First-principles data

We ran r2SCAN on Ag2S [Pn-3m, no. 224] and found that its crystallographic density D_x is 5.269 g/cm³, its nearest-neighbor distance averaged over all atoms is 2.332 Å, its unit-cell parameter a is 5.385 Å and its mean distance between the silver site and the 2 closest atoms is 2.332 Å. In the lab, Ag2S (argentite/acanthite) shows a density of 7.3 g/cm³.
When AlAs2O6Tl [P-3, no. 147] is calculated with r2SCAN+rVV10, the crystallographic density D_x is 5.62 g/cm³, the energy above the lowest-energy combination of other phases is 15 meV per atom and the cohesive energy E_c is 4.74 eV per atom.
When CuGa4S8Zn [P1, no. 1] is calculated with r2SCAN, the crystallographic density D_x is 3.79 g/cm³, the energy above the lowest-energy combination of other phases is 44 meV per atom and the cohesive energy E_c is 3.63 eV per atom.
When Ca2MgP2 [Cmc21, no. 36] is calculated with r2SCAN+rVV10, the crystallographic density D_x is 2.37 g/cm³, the energy above the lowest-energy combination of other phases is -12 meV per atom and the cohesive energy E_c is 3.92 eV per atom.
We ran r2SCAN on Li3Mg2O6Ta [C2/c, no. 15] (without spin polarization) and found that its crystallographic density D_x is 5.19 g/cm³ and its cohesive energy E_c is 5.55 eV per atom.
We ran PBE on Fe2P-type Co2P and found that its crystallographic density D_x is 7.68 g/cm³, its energy above the lowest-energy combination of other phases is 77 meV per atom, its cohesive energy E_c is 5.01 eV per atom and its N(E_F) is 1.15 per eV per atom. In the lab, Co2P (Pnma) shows a density of 7.55 g/cm³ (X-ray).
When AgBiBr6Cs2 [Fm-3m, no. 225] is calculated with r2SCAN, the crystallographic density D_x is 4.83 g/cm³, the energy above the lowest-energy combination of other phases is -12 meV per atom and the cohesive energy E_c is 2.76 eV per atom.
We ran r2SCAN on NaSrSb [F-43m] and found that its crystallographic density D_x is 3.47 g/cm³, its energy above the lowest-energy combination of other phases is 51 meV per atom and its cohesive energy E_c is 2.79 eV per atom.
We ran r2SCAN on B4FeMn2W [Pm, no. 6] and found that its crystallographic density D_x is 8.97 g/cm³, its cohesive energy E_c is 5.88 eV per atom and its N(E_F) is 0.327 per eV per atom.
We ran r2SCAN on Lu3Ni2Ir4B3 [C222] and found that its crystallographic density D_x is 13.90 g/cm³, its cohesive energy E_c is 6.51 eV per atom and its N(E_F) is 0.49 per eV per atom.
We ran r2SCAN+rVV10 on Hg9O [R-3m, no. 166] and found that its crystallographic density D_x is 12.75 g/cm³, its energy above the lowest-energy combination of other phases is 47 meV per atom, its cohesive energy E_c is 1.00 eV per atom and its N(E_F) is 0.24 per eV per atom.
When AlAsTe3 [P21/m, no. 11] is calculated with vdW-DF3-opt2, the crystallographic density D_x is 5.11 g/cm³ and the energy above the lowest-energy combination of other phases is 42 meV per atom.